Computed values

## YBO3 (space group R-3c)
r2SCAN+rVV10 results
total spin moment per formula unit: 0.00 μB

## Zr6ON (space group R32)
r2SCAN results
total spin moment per formula unit: 0.00 μB

## MgNi2O5 (space group P-1, #2)
r2SCAN+U results
total spin moment per formula unit: 0.00 μB

## As4Ru3Zr3 (space group I-43d, #220)
r2SCAN results
total spin moment per formula unit: 0.00 μB

## AmF6Fr2 (space group P-3m1, #164)
r2SCAN results
total spin moment per formula unit: 5.00 μB

## hexagonal gadolinium(III) oxide
LDA+U results
remark: other calculations of this phase find no net moment
total spin moment per formula unit: 14.0 μB

## La2Th4O11 (space group Cm)
r2SCAN results
total spin moment per formula unit: 0.00 μB

## Cu4Co8Sn3Si (space group R-3m)
r2SCAN results
remark: another spin order may be lower
total spin moment per formula unit: 7.69 μB

## Pt3Te2Se4 (space group C2/m)
optB86b-vdW results
total spin moment per formula unit: 0.00 μB

## F7Li4Mn (space group P-1, #2)
r2SCAN+U results
total spin moment per formula unit: 0.00 μB

## FeSeF (space group P3m1)
rev-vdW-DF2 results
remark: another spin order may be lower
total spin moment per formula unit: 2.83 μB

## CCoLiO7P (space group P2_1, #4)
r2SCAN+U results
total spin moment per formula unit: 0.00 μB

## LaI2 (space group I4/mmm)
r2SCAN results
total spin moment per formula unit: 0.00 μB

## CuGa2In2O8Zn (space group Pm, #6)
HSE06 results
remark: another spin order may be lower
total spin moment per formula unit: 1.00 μB

## Ge2I6Pb (space group P-31m, #162)
HSE06+D3 results
total spin moment per formula unit: 0.00 μB

## CsSe2V2 (space group I4/mmm, #139)
r2SCAN+rVV10 results
total spin moment per formula unit: 0.00 μB

## perovskite calcium hafnate
r2SCAN+rVV10 results
total spin moment per formula unit: 0.00 μB

## NiPdRaSi2 (space group Pbcm, #57)
r2SCAN+rVV10 results
total spin moment per formula unit: 0.00 μB

## CsP3Si13 (space group Pmmn, #59)
r2SCAN+rVV10 results
total spin moment per formula unit: 0.00 μB

## Ba10Ca4MnMo5O30 (space group I4/m, #87)
r2SCAN+U results
total spin moment per formula unit: 0.00 μB

## Fe8Nb3Zr (space group P-4m2, #115)
r2SCAN results
total spin moment per formula unit: 16.80 μB

## YScAl2O6 (space group Pmn21)
r2SCAN results
total spin moment per formula unit: 0.00 μB

## Ba3Fe2O9Pb (space group P-3m1, #164)
HSE12s results
remark: not the ground state
total spin moment per formula unit: 8.00 μB

## YPt2B2C (space group I4/mmm)
r2SCAN results
total spin moment per formula unit: 0.00 μB